Computed values

compound; symmetry; functional; unit cell volume [Å³]; number of formula units Z
Ca2NbO6Sc; Pmm2, No. 25; DFT-PBEsol; 130.9; 1